| Compound | Space group | Theory | Remark | Result |
|---|---|---|---|---|
| Cu2AgNi3O6 | C2/m | r2SCAN | doubtful | unit cell volume (24 atoms) 238.5 Å³; volume per atom 9.939 Å³ |
| BaCaNi intermetallic | P2₁/m | HSE06 | - | unit cell volume (Z = 2) 214.6 Å³; volume per atom 35.77 Å³ |
| BaSrMgTeO6 | F-43m | r2SCAN | - | unit cell volume 518.8 Å³; number of atoms in the cell 40; volume per atom 12.97 Å³ |
| C₃LaLuN₆ | R3c | r2SCAN | - | unit cell volume (hexagonal axes, 66 atoms) 1134 Å³ |
| Cd₃HgS₂Se₂ | R3m | WC | - | unit cell volume (hexagonal axes) 503.7 Å³; number of formula units Z 3; volume per atom 20.99 Å³ |
| yttrium scandium indium nitride Y₃ScIn₂N₆ | Pmmm | PBEsol | - | unit cell volume 159.4 Å³; number of formula units Z 1; volume per atom 13.29 Å³ |
| scandium platinum sulfide Sc₆PtS₂ | P-62m | SevenNet-0 (machine-learned potential) | - | unit cell volume (9 atoms) 168.5 Å³ |
| Cu2ZnSnS4 | I-4 | PET-MAD-S 1.6 (machine-learned potential) | - | unit cell volume (Z = 2) 318.0 Å³ |
| S₃Sb₄Te₃ | Cm | r²SCAN+rVV10 | - | unit cell volume 577.4 Å³; number of formula units Z 2 |
| Ag₄BrCl₂I | I-4 | PBEsol | - | unit cell volume 453.1 Å³; number of formula units Z 2 |
| niobium tantalum carbide NbTaC₂ | P-6m2 | PBE | - | unit cell volume 52.67 Å³; number of formula units Z 1; volume per atom 13.17 Å³ |
| copper indium selenide Cu₅InSe₄ | P1 | r²SCAN+rVV10 | - | unit cell volume (Z = 8) 1570 Å³; volume per atom 19.63 Å³ |
| B₂NP | R3m | LDA | - | unit cell volume (hexagonal axes, 12 atoms) 103.3 Å³; volume per atom 8.605 Å³ |
| GaAlP2 | Pmn21 | LDA | - | unit cell volume 160.6 Å³; number of formula units Z 2; volume per atom 20.07 Å³ |
| BInP₂ | R3m | PET-OMat-S (machine-learned potential) | - | unit cell volume (hexagonal axes, 12 atoms) 219.4 Å³; volume per atom 18.29 Å³ |
| ReS₃Se₃Sn₂ | P3m1 | rev-vdW-DF2 | - | unit cell volume 205.4 Å³; number of atoms in the cell 9; volume per atom 22.82 Å³ |
| cesium thulium bismuth selenide Cs₃TmBi₂Se₆ | C2/m | r²SCAN+rVV10 | - | unit cell volume 784.6 Å³; number of formula units Z 2 |
| HfZr3O8 | C2/m | AM05 | - | unit cell volume 303.7 Å³; number of formula units Z 2 |
| C | C2/m | PET-OMat-S (machine-learned potential) | - | unit cell volume 74.05 Å³; number of atoms in the cell 12 |
| scandium titanium ruthenium boride ScTiRu₆B | I-4m2 | r2SCAN | - | unit cell volume 248.8 Å³; number of formula units Z 2 |
| zirconium tin telluride ZrSnTe₄ | Cmc2₁ | r²SCAN+rVV10 | - | unit cell volume 771.5 Å³; number of formula units Z 4 |
| BaSrLa₈Mg₂ intermetallic | I4/mmm | SevenNet-l3i5 (machine-learned potential) | - | unit cell volume 897.2 Å³; number of formula units Z 2 |
| yttrium indium nitride YInN₂ | P4/mmm | r2SCAN | - | unit cell volume (4 atoms) 55.13 Å³ |
| LiMgAsO4 | I-4 | HSE06 | - | unit cell volume 184.6 Å³; number of formula units Z 2 |